Computed values

| formula | symmetry | method | stiffness matrix element C11 [GPa] | stiffness matrix element C12 [GPa] | stiffness matrix element C13 [GPa] | stiffness matrix element C22 [GPa] | stiffness matrix element C23 [GPa] | stiffness matrix element C33 [GPa] |
|---|---|---|---|---|---|---|---|---|
| MoSb2Se | P21/c | DFT-r2SCAN | 124 | 43.2 | 14.8 | 91.1 | 21.4 | 77.8 |